According to DFT-PBEsol, Na₆CTe (space group P6̄m2) has a volume of the conventional unit cell (8 atoms) of 199.4 Å³.
At the DFT-PBEsol level, Pd shows a cell volume V (4 atoms) of 58.16 Å³.
According to DFT-r2SCAN, Be₂Ge₂As₃P (space group C2) has a volume of the conventional unit cell (16 atoms) of 306.6 Å³ and a volume per atom of 19.16 Å³.
At the DFT-PBEsol level, CaAlGaSe₄ (space group Ama2) shows a unit cell volume (28 atoms) of 683.3 Å³.
At the MACE-MPA-0 (machine-learned potential) level, C15 ZrIr₂ shows a unit cell volume (24 atoms) of 409.2 Å³ and a volume per atom of 17.05 Å³.
According to DFT-r2SCAN, BaSrAuGe (space group R3m) has a volume of the unit cell (hexagonal axes, Z = 3) of 461.1 Å³.
At the DFT-PBE level, ZrCl2 (space group P63/mmc) shows a conventional cell volume (Z = 2) of 152.5 Å³ and a volume per atom of 25.41 Å³.
According to DFT-HSE06, HfZrMn₂Fe₂P₄ (space group C222) has a unit cell volume (20 atoms) of 251.1 Å³.
According to r2SCAN-L, CaRu₂GeAs (space group I4mm) has a volume of the unit cell of 182.2 Å³ and a number of atoms in the cell of 10.
According to DFT-r2SCAN, WPd₂Pt (space group P4mm) has a cell volume V (Z = 1) of 60.48 Å³.
At the DFT-r2SCAN level, Nb₄CN₃ (space group P6̄m2) shows a volume of the conventional unit cell of 88.00 Å³ and a number of atoms in the cell of 8.
According to r2SCAN+rVV10, GeNb₂Te₄ (space group P2₁/c) has a volume of the unit cell of 740.0 Å³, a number of formula units Z of 4 and a volume per atom of 26.43 Å³.
At the DFT-PBEsol level, Pb3Sn3Te2Se4 (space group Cm) shows a unit cell volume of 1395 Å³ and a number of formula units Z of 4.
At the optPBE-vdW level, Sr3P2 (space group C2/m) shows a volume of the conventional unit cell (30 atoms) of 985.4 Å³.
According to SevenNet-0 (machine-learned potential), SrCdIn (space group Imm2) has a unit cell volume of 360.2 Å³ and a number of atoms in the cell of 12.
According to HSEsol, Ba₂SnTe₃ (space group C2/c) has a unit cell volume of 941.0 Å³ and a number of formula units Z of 4.